Computed values

According to r2SCAN meta-GGA, Li3Pb (Fm-3m) has a total e–ph coupling constant of 0.49, a share of the total EPC constant due to the three lowest-frequency phonon branches of 58 %, a superconducting transition temperature of 0.65 K, an anisotropic superconducting transition temperature of 0.70 K, a Tc (McMillan) of 0.91 K and a superconducting transition temperature from the Allen–Dynes formula of 0.93 K.
According to r2SCAN meta-GGA, Y3Ni2Zn (P4/mmm) has an Y 4d contribution to N(EF) in states per eV per Y atom of 0.65, a Ni 3d contribution to N(EF) in states per eV per Ni atom of 0.54 and a Zn 3d contribution to N(EF) in states per eV per Zn atom of 0.012.
According to r2SCAN meta-GGA, AuPt2Y3Zn3 (P-62m) has a 3d-projected electron count per Zn site in the occupied bands of 10 and a normalized first moment of the occupied Zn 3d projected density of states about EF of -7.36 eV.
According to r2SCAN meta-GGA, Rb2K2V2O7 (C2/m) has a V quadrupolar coupling constant CQ (absolute value) of 5.30 MHz and a position of the highest-frequency peak in the vanadium NQR spectrum of 1.12 MHz.
According to r2SCAN meta-GGA, the (100) surface plane of FeSi (P21/c) has a surface formation energy of 1.81 J m⁻².
According to r2SCAN meta-GGA, YAgSnS3 (Pnma) has an energy above the convex hull of 59 meV atom⁻¹, a cohesive energy of the solid of 4.33 eV atom⁻¹, a theoretical density of 4.84 g/cc and an E_form (SOC) of -1.145 eV atom⁻¹.
At the r2SCAN meta-GGA level, the 119Sn Mössbauer spectrum of AgAu2Sn2 (Immm) shows a tin isomer shift referenced to SnO2 or CaSnO3 of 2.32 mm/s, a Sn quadrupole splitting of -0.29 mm/s, a principal component of the electric field gradient at the tin site of 3.39 ×10²¹ V/m² and an EFG asymmetry parameter η at the Sn site of 0.46.
At the HSE06 hybrid DFT level, the (Al_Zn + H_i) complex in SeZn shows a metastable (+2/+1) thermodynamic transition level above the valence band edge of 1.65 eV, a metastable (+2/+1) thermodynamic transition level below the conduction band edge of 0.76 eV, a metastable (+1/0) thermodynamic transition level above the valence band edge of 0.24 eV and a metastable (+1/0) thermodynamic transition level below the conduction band edge of 2.18 eV.
According to r²SCAN and r²SCAN+rVV10, Hg3Se2Cl2 (I213) (remark: signs depend on the cell's orientation) has a linear electro-optic coefficient r41 of 2.34 pm/V.
At the r2SCAN meta-GGA level, Al3CoPd2 (P4/mmm) shows a R(450 nm) of 29 %, a R(550 nm) of 37 %, a R(633 nm) of 53 % and a R(650 nm) of 57 %.
At the r2SCAN meta-GGA level, L10 IrNb shows a B0 of 276 GPa. Measurements on IrNb (P4/mmm) find a bulk modulus of 301 GPa (CuAu type).
At the r2SCAN meta-GGA level, AsCuGeS (R3m) shows an rms thermal displacement of Cu atoms parallel to c at 298 K of 0.114 angstrom, an rms displacement of Cu perpendicular to c at 298 K of 0.120 angstrom, an rms thermal displacement of Ge atoms parallel to c at 298 K of 0.094 angstrom, an rms displacement of Ge perpendicular to c at 298 K of 0.091 angstrom, an rms thermal displacement of As atoms parallel to c at 298 K of 0.090 angstrom and an rms displacement of As perpendicular to c at 298 K of 0.092 angstrom.
According to r2SCAN meta-GGA, Hf2TiZn6 (P6/mmm) has an elastic modulus c11 of 234 GPa, an elastic modulus c12 of 58.3 GPa, an elastic modulus c13 of 77.4 GPa, an elastic modulus c33 of 171 GPa and an elastic modulus c44 of 80.7 GPa.
At the GGA-PBEsol level, Ca2KRbSb2 (P4mm) shows an average volume per atom of 38.9 Å³/atom.
According to r2SCAN meta-GGA, NbRuTa2 (Fm-3m) has a R(450 nm) of 59 %, a R(550 nm) of 58 %, a R(633 nm) of 63 % and a R(650 nm) of 64 %.
At the DFT-LDA level, AuIr3Y4 (P4/mmm) shows a ΔHf of -0.82 eV atom⁻¹.
According to r2SCAN meta-GGA, Pd2Si2U (I4/mmm) has a U 6d contribution to N(EF) in states per eV per U atom of 0.48, a U 5f contribution to N(EF) in states per eV per U atom of 1.42, a Pd 4d contribution to N(EF) in states per eV per Pd atom of 0.32 and a Si 3p contribution to N(EF) in states per eV per Si atom of 0.27.
At the r²SCAN with HSE06 band edges level, La on Ca's site in Ca3SiO (Pnma) (site 4c at -0.0 0.25 0.04) (remark: further charges may be stable) shows a (+1/0) thermodynamic transition level above the valence band edge of 0.61 eV and a (+1/0) thermodynamic transition level below the conduction band edge of 0.00 eV.
At the r2SCAN meta-GGA level, As6Pt4Sr (C2/c) shows an energy above the convex hull of 0.0 meV atom⁻¹, a cohesive energy of the solid of 4.56 eV atom⁻¹, a theoretical density of 10.05 g/cc and an E_form (SOC) of -0.749 eV atom⁻¹.
According to r2SCAN meta-GGA, 2-MnP4 (P-1) has a r.m.s. amplitude of vibration of manganese parallel to the a axis at 298 K of 0.050 angstrom, a square root of the b-axis mean-square displacement of Mn at 298 K of 0.049 angstrom, an rms thermal displacement of Mn atoms parallel to c at 298 K of 0.049 angstrom, a r.m.s. amplitude of vibration of phosphorus parallel to the a axis at 298 K of 0.058 angstrom, a square root of the b-axis mean-square displacement of P at 298 K of 0.060 angstrom and an rms thermal displacement of P atoms parallel to c at 298 K of 0.059 angstrom.
At the r2SCAN meta-GGA level, GaPdRhZn (F-43m) shows a R(450 nm) of 41 %, a R(550 nm) of 49 %, a R(633 nm) of 50 % and a R(650 nm) of 49 %.
At the r2SCAN meta-GGA level, NiRh2Ir2 (Immm) shows a CIE L* of 91, a CIELAB red-green coordinate a* of -1, a CIELAB b* of 2 and a chroma C* of 2.
At the GGA-PBEsol level, LiFeF6 (P312) shows a lowest optical phonon frequency at Γ (imaginary shown as negative) of 113.8 cm⁻¹.
At the r²SCAN+rVV10 level, C15H17NO5S2 (P21) shows a mean C Bader volume of 9.4 Å^3, a mean H Bader volume of 5.5 Å^3, a mean O Bader volume of 16.6 Å^3, a mean N Bader volume of 13.5 Å^3 and a mean S Bader volume of 22.1 Å^3.
At the r2SCAN meta-GGA level, Ca3NiSi2 (Pnma) shows a mean Ca Bader volume of 15.6 Å^3, a mean Ni Bader volume of 21.6 Å^3 and a mean Si Bader volume of 37.0 Å^3.
At the HSE06 hybrid DFT level, double perovskite MnNiO6Sm2 shows an electronic dielectric constant of 5.48, an optical refractive index of 2.34, a n_max − n_min of 0.037, a sub-gap reflectivity R of 0.161 and a high-frequency polarizability α∞ of 16.0 Å³ per formula unit.
At the r2SCAN meta-GGA level, Y4MgZnAl2 (R-3m) shows an Y 4d contribution to N(EF) in states per eV per Y atom of 0.93, a Zn 3d contribution to N(EF) in states per eV per Zn atom of 0.016 and an Al 3p contribution to N(EF) in states per eV per Al atom of 0.083.
At the r2SCAN meta-GGA level, CoMn2Ru (P4/mmm) shows a wavelength at the reflectance minimum of 630 nm and a R at the reflectance dip of 54 %.
According to HSE06 + spin-orbit coupling, p-type conduction in BaGaO5Sb (C2/c) has a maximum PF/τ at room temperature of 12 ×10¹⁰ W/(m K² s), a maximum PF/τ at 600 K of 17 ×10¹⁰ W/(m K² s) and a maximum PF/τ at 900 K of 18 ×10¹⁰ W/(m K² s).
At the r2SCAN meta-GGA level, Ni4AuZn3 (Pmma) shows an average partial charge on nickel by Bader partitioning of -0.07 e, an average partial charge on gold by Bader partitioning of -0.65 e and an average partial charge on zinc by Bader partitioning of 0.30 e.
According to r²SCAN+rVV10, CdCl8Pb3 (C222) has a hole eff. mass (c direction) of 0.29 m_0, a mh* (∥ a) of 0.32 m_0 and a hole eff. mass (b direction) of 18 m_0.
According to HSE06 hybrid DFT, KNdO12P4 (C2/c) (remark: 4f levels left out) has a calculated energy band gap of 7.43 eV.